DFT results

Compound, Symmetry, System, Method, Remark, Result
Sr2ZnAs2, "Cmc21, No. 36", -, r2SCAN and r2SCAN+rVV10, -, static dielectric constant 16
Y2Ag, "P-62m, No. 189", external pressure of 4 GPa, HSE06, -, calculated band gap 0.0 eV
CsKPdH4, I-4m2, -, HISS+SOC, -, calculated smallest direct gap 4.140 eV
BaAsO3, "Fm-3m, No. 225", -, LDA, -, volume 13 Å³ per atom
Rb2TlRhBr6, "Fm-3m, No. 225", -, r2SCAN+rVV10, -, electron density of states mass 4.4 m_e; effective density of conduction states at 300 K 2.3e+20 per cm³; distance to the next conduction band 0.00 eV; hole mass 0.71 m_e; hole density of states mass 1.4 m_e; effective density of valence states at 300 K 4.3e+19 per cm³
Pb2InNpCl8, P2/m, -, r2SCAN+rVV10 shifted to the HSE06 gap, -, onset of direct absorption at 1 per μm 3.22 eV; calculated onset above band gap 0.23 eV; onset of direct absorption at 10 per μm 4.21 eV; direct absorption at 589 nm 0.00 per μm; efficiency of an ideal solar cell 0.5 μm thick by direct absorption 2.8 %
Y2Bi3Te, P4mm, -, r2SCAN, -, volume 30 Å³ per atom
CaFePoO6, "P-31c, No. 163", -, r2SCAN+U, -, energy above hull 100 meV/atom; density 5.53 g/cm³; formation energy with spin-orbit coupling -1.481 eV/atom
BaSrBiI, "R3m, No. 160", -, optB88-vdW, -, hole mass (harmonic mean over directions) 0.391 m_e; shear modulus (Hill average) 13.05 GPa; Young's modulus (Hill average) 32.77 GPa; elastic constant C11 42.42 GPa; elastic constant C12 13.78 GPa
wurtzite zinc monoselenide, "P63mc, No. 186", -, r2SCAN, -, lattice thermal conductivity in its best direction at 300 K by the Boltzmann equation in r2SCAN 17.57 W/(m K)
Mg2PSe, "R3m, No. 160", evaluated at temperature T = 300 K, r2SCAN, -, frequency below which heat is carried in 100 nm grains (50%) 95 cm-1; frequency below which heat is carried in 100 nm grains (90%) 195 cm-1
EuSnBr4, "R-3m, No. 166", -, r2SCAN+rVV10, -, mean Bader charge (Eu) 1.53 e; mean Bader charge (Sn) 1.19 e; mean Bader charge (Br) -0.68 e
Y2ZnC, "P63/mmc, No. 194", -, r2SCAN, -, interband ε2 (3 eV) 7.2; interband ε2 (5 eV) 4.9
TlCaIO6, "P-31c, No. 163", -, r2SCAN, -, energy above hull 8 meV/atom; cohesive energy 3.69 eV/atom; density 6.17 g/cm³; formation energy with spin-orbit coupling -1.172 eV/atom
VPtTe4, "P2/m, No. 10", -, vdW-DF2, -, formation energy -0.3 eV per atom
C8H6CuN8, C2/c, -, r2SCAN+rVV10, -, mean Bader charge (Cu) 1.24 e; mean Bader charge (C) 0.80 e; mean Bader charge (N) -1.28 e; mean Bader charge (H) 0.44 e
RuPt7, "Fm-3m, No. 225", -, r2SCAN, -, log moment slope with log volume 3.39; hydrostatic bulk modulus 259 GPa
ordered Hf0.5Zr0.5O2, "Pc, No. 7", "Y substituting for Zr next to an O monovacancy, ordered alloy", r2SCAN, -, metastable transition level above valence band (-1/-2) 4.49 eV; metastable transition level above valence band (-2/-3) 4.43 eV
Au3Sn, "P63/mmc, No. 194", -, revTPSS, doubtful: it relaxed to a cell whose proportions differ from the given one's by over 8%, volume 19 Å³ per atom
GeAs2 (germanium diarsenide), "Pbam, No. 55", -, r2SCAN+rVV10, -, "band centre from the valence band top (filled shells, As 4p) -3.14 eV"
Ba2OTe, "P4/nmm, No. 129", -, r2SCAN+rVV10, -, net magnetic moment 0.0 μB per atom
Sr3SmRhO6, "R-3c, No. 167", evaluated at temperature T = 600 K, r2SCAN, -, lattice thermal conductivity within one 100 nm grain (a) 1.8 W/(m K); lattice thermal conductivity within one 100 nm grain (b) 1.8 W/(m K); lattice thermal conductivity within one 100 nm grain (c) 2.9 W/(m K)
CuMnZrS4, "Imma, No. 74", -, HSE06, -, calculated band gap 0.0 eV
TaCu5Zn4, "P4/mmm, No. 123", -, r2SCAN, -, absorption of a small sphere in water (400 to 700 nm) 24 μm²/μm³; absorption of a small sphere in water (700 to 1350 nm) 1.7 μm²/μm³
BaIrSbO6, P312, "(0001) surface, ending in half a plane of Ba over 3 O", r2SCAN, -, outer atoms move out from slab middle (Ba) -0.46 Å
LiMg(SO4)F, "P-1, No. 2", -, r2SCAN, -, elastic constant (C11) 145 GPa; elastic constant (C12) 41.7 GPa; elastic constant (C13) 34.6 GPa; elastic constant (C22) 127 GPa; elastic constant (C23) 41.7 GPa; elastic constant (C33) 103 GPa
Rb4Au4Se2TeS, Imm2, -, r2SCAN0, -, calculated smallest direct gap 3.857 eV
SiGeTe2I2, "P-1, No. 2", -, PET-MAD-S 1.6+D3(BJ) (machine-learned potential), -, bulk modulus 15 GPa
Mg3Pb3Se5Te, "P3m1, No. 156", -, PET-OMat-S (machine-learned potential), -, volume 34 Å³ per atom
AlMo7, "P4/mmm, No. 123", -, PET-OMat-S (machine-learned potential), -, lowest optical phonon at the zone centre (negative if imaginary) 130.6 cm⁻¹
C7H10Al3FNO12P3, "P-1, No. 2", -, r2SCAN+rVV10, -, field gradient Vzz (N) -1.40 ×10²¹ V/m²; field gradient's asymmetry (N) 0.50; quadrupole coupling size (N) 0.693 MHz; highest NQR line (N) 0.605 MHz; field gradient Vzz (F) -6.87 ×10²¹ V/m²; field gradient's asymmetry (F) 0.57
Zn3Te2S(101) slab, "P21, No. 4", -, r2SCAN, -, surface energy 0.3 J/m²